DFT results

YMgPb (#194) by r2SCAN => cell volume 154.0 Å³, number of atoms in the cell 6, volume per atom 25.67 Å³